r²SCAN gives RbCuH2 (Immm) a unit cell volume of 277.0 Å³, a number of atoms in the cell of 16 and a volume per atom of 17.31 Å³.
r2SCAN+rVV10 predicts that Cs5BiNbO3 (Cmc2_1) has a volume of the conventional unit cell of 1598 Å³ and a number of atoms in the cell of 40.
r²SCAN predicts that Bi2TeS2 (R3m) has a cell volume V (hexagonal axes) of 449.1 Å³ and a number of formula units Z of 3.
MACE-MPA-0 (machine-learned potential) predicts that HfTiO4 (C2/m) has a volume of the unit cell of 311.9 Å³, a number of atoms in the cell of 24 and a volume per atom of 13.00 Å³.
MACE-MPA-0 (machine-learned potential) gives Mn2NiAl3 (P4/mmm) a unit cell volume of 77.57 Å³ and a number of formula units Z of 1.
HSE06+D3 predicts that triclinic Ag2Mo2O7 has a unit cell volume (22 atoms) of 289.7 Å³ and a volume per atom of 13.17 Å³.
DFT-LDA gives CsRb3I2Br2 (I4/mmm) a unit cell volume (16 atoms) of 694.3 Å³.
PBE+D3(BJ) predicts that CdGa2SnO6 (P-3m1) has a unit cell volume (Z = 1) of 124.5 Å³ and a volume per atom of 12.45 Å³.
r2SCAN+rVV10 gives In2AlAs3 (I-4m2) a volume of the unit cell of 314.0 Å³ and a number of formula units Z of 2.
r²SCAN predicts that NbPt6Zn (Cmmm) has a conventional cell volume of 731.5 Å³, a number of atoms in the cell of 48 and a volume per atom of 15.24 Å³.
r²SCAN gives Pd12P2H5 (Pmm2) a unit cell volume (19 atoms) of 222.7 Å³ and a volume per atom of 11.72 Å³.
r2SCANh gives alpha-GaAsO4 a conventional cell volume of 247.1 Å³, a number of formula units Z of 3 and a volume per atom of 13.73 Å³.
r²SCAN gives alarsite (AlAsO4) a unit cell volume (Z = 3) of 247.3 Å³.
r²SCAN gives Ca2Rh5InAs2 (P4/mbm) a unit cell volume (20 atoms) of 343.8 Å³ and a volume per atom of 17.19 Å³.
GGA-PBE gives V2MoB6 (R-3m) a conventional cell volume (hexagonal axes) of 447.1 Å³ and a number of formula units Z of 6.
GGA-PBEsol gives K2MgH3F (Immm) a unit cell volume of 215.1 Å³ and a number of formula units Z of 2.
GGA-PBE gives MgZn5O6 (Cm) a conventional cell volume of 296.8 Å³, a number of atoms in the cell of 24 and a volume per atom of 12.37 Å³.
r2SCAN+rVV10 gives MnGa2S4 (I-4) a volume of the conventional unit cell of 300.0 Å³ and a number of formula units Z of 2.
GGA-PBEsol gives Cd5ZnS5Se (P3m1) a unit cell volume (12 atoms) of 291.7 Å³.
r²SCAN gives Cu2ScAlO4 (C2/m) a cell volume V (16 atoms) of 181.1 Å³ and a volume per atom of 11.32 Å³.
HSE12+SOC predicts that BaZnGe (P4/nmm) has a unit cell volume (6 atoms) of 159.9 Å³ and a volume per atom of 26.65 Å³.
PET-OMat-S (machine-learned potential) gives Cs2Ag2HfSe4 (C222) a unit cell volume of 598.8 Å³ and a number of atoms in the cell of 18.
PET-OMat-S (machine-learned potential) gives SrYFe2O5 (P4/mmm) a unit cell volume of 115.7 Å³, a number of atoms in the cell of 9 and a volume per atom of 12.86 Å³.
r²SCAN predicts that ZrTiSe4 (P-1) has a cell volume of 274.4 Å³ and a number of formula units Z of 2.
GFN1-xTB (tight binding) gives TaSi3C4 (R3m) a unit cell volume (hexagonal axes, Z = 3) of 285.6 Å³ and a volume per atom of 11.90 Å³.
GGA-PBEsol predicts that Ca3PClI2 (P4/mmm) has a unit cell volume of 212.0 Å³ and a number of formula units Z of 1.
r²SCAN gives Ge2Si3 (Imma) a unit cell volume of 421.3 Å³ and a number of formula units Z of 4.
r²SCAN gives CsRbCd2Br6 (Fm-3m) a unit cell volume of 1351 Å³, a number of formula units Z of 4 and a volume per atom of 33.78 Å³.
r²SCAN gives Mo4S7Te (R3m) a conventional cell volume (hexagonal axes) of 695.4 Å³, a number of formula units Z of 3 and a volume per atom of 19.32 Å³.
r2SCAN+rVV10 gives BaICl (Pnma) a cell volume (12 atoms) of 411.5 Å³.
r²SCAN gives RaCrO4 (I4_1/a) a unit cell volume of 397.4 Å³, a number of atoms in the cell of 24 and a volume per atom of 16.56 Å³.
r2SCAN+rVV10 gives SbBO4 (I-4) a unit-cell volume of 153.4 Å³ and a number of formula units Z of 2.